Task: estimate the r2SCAN+U, with HSE06's ε∞ result for CaMoO3 [Pnma, orthorhombic].
Answer: highest optical phonon frequency for q → 0 including the nonanalytic term 782 cm^-1 and highest principal index of refraction 2.64

Q: What does r2SCAN, with PBEsol+U's ε∞ give for Ca3Mo2O7 [Cmc21, orthorhombic]?
A: The highest optical phonon frequency for q → 0 including the nonanalytic term is 753 cm^-1.